Calculated properties

Calculations on In₄SrBaP₄ in P3̄m1 with DFT-PBE yield a unit-cell volume (10 atoms) of 277.6 Å³.